Calculated properties

We ran DFT (r2SCAN) on monoclinic Cu4Pt2Pd5 (C2/m, #12) and found that its energy above hull is 30 meV/atom, its cohesive energy is 4.40 eV/atom, its states at Fermi level is 0.93 per eV per atom, its unenhanced Sommerfeld coefficient is 24.2 mJ/(mol K²), its density is 12.82 g/cm³ and its formation energy with spin-orbit coupling is -0.086 eV/atom.
We ran DFT (r2SCAN) on Y4Mg (R-3m) and found that its energy above hull is 74 meV/atom, its cohesive energy is 3.61 eV/atom, its states at Fermi level is 0.79 per eV per atom, its unenhanced Sommerfeld coefficient is 9.25 mJ/(mol K²) and its density is 3.98 g/cm³.
When orthorhombic AlGaCu2Sr (Imm2, #44) is calculated with DFT (r2SCAN), the energy above hull is 123 meV/atom, the cohesive energy is 3.45 eV/atom, the states at Fermi level is 0.42 per eV per atom, the unenhanced Sommerfeld coefficient is 4.95 mJ/(mol K²) and the density is 5.42 g/cm³.
We ran DFT (r2SCAN) on orthorhombic Al3Au4Sc2 (Cmce, #64) and found that its energy above hull is 46 meV/atom, its cohesive energy is 4.29 eV/atom, its states at Fermi level is 0.36 per eV per atom, its unenhanced Sommerfeld coefficient is 7.74 mJ/(mol K²), its density is 9.90 g/cm³ and its formation energy with spin-orbit coupling is -0.715 eV/atom.
When Ca5Ga6 (Cmmm) is calculated with DFT (r2SCAN), the energy above hull is 8 meV/atom, the cohesive energy is 3.04 eV/atom, the states at Fermi level is 0.57 per eV per atom, the unenhanced Sommerfeld coefficient is 14.7 mJ/(mol K²) and the density is 3.69 g/cm³.
We ran r2SCAN+rVV10 on orthorhombic AmAuKSe3 (Cmcm, #63) and found that its energy above hull is 54 meV/atom, its cohesive energy is 3.74 eV/atom, its states at Fermi level is 0.36 per eV per atom, its unenhanced Sommerfeld coefficient is 5.10 mJ/(mol K²), its density is 7.41 g/cm³ and its formation energy with spin-orbit coupling is -1.193 eV/atom.
We ran DFT (r2SCAN) on cubic RhNiMgGe (F-43m, #216) and found that its energy above hull is 127 meV/atom, its cohesive energy is 4.30 eV/atom, its states at Fermi level is 0.74 per eV per atom, its unenhanced Sommerfeld coefficient is 7.00 mJ/(mol K²) and its density is 8.06 g/cm³.
We ran DFT (r2SCAN) on hexagonal Ir7Y2B3 (P6/mmm, #191) and found that its energy above hull is 34 meV/atom, its cohesive energy is 7.05 eV/atom, its states at Fermi level is 0.47 per eV per atom, its unenhanced Sommerfeld coefficient is 13.2 mJ/(mol K²), its density is 14.96 g/cm³ and its formation energy with spin-orbit coupling is -0.647 eV/atom.
We ran DFT (r2SCAN) on orthorhombic NiCaSi3 (Cmmm, #65) and found that its energy above hull is 12 meV/atom, its cohesive energy is 4.64 eV/atom, its states at Fermi level is 0.28 per eV per atom, its unenhanced Sommerfeld coefficient is 3.30 mJ/(mol K²) and its density is 3.65 g/cm³.
We ran r2SCAN+rVV10 on CuGe2Te4 (P-42m) and found that its energy above hull is 63 meV/atom, its cohesive energy is 3.20 eV/atom, its states at Fermi level is 0.41 per eV per atom, its unenhanced Sommerfeld coefficient is 6.79 mJ/(mol K²), its density is 5.81 g/cm³ and its formation energy with spin-orbit coupling is -0.009 eV/atom.
When triclinic CoCr3P6O24 (P1, #1) is calculated with r2SCAN+U, the energy above hull is 108 meV/atom, the states at Fermi level is 0.24 per eV per atom, the unenhanced Sommerfeld coefficient is 19.0 mJ/(mol K²) and the density is 3.12 g/cm³.
We ran DFT (r2SCAN) on monoclinic InAu6Sc2 (C2/m, #12) and found that its energy above hull is 48 meV/atom, its cohesive energy is 4.06 eV/atom, its states at Fermi level is 0.31 per eV per atom, its unenhanced Sommerfeld coefficient is 6.66 mJ/(mol K²), its density is 13.77 g/cm³ and its formation energy with spin-orbit coupling is -0.626 eV/atom.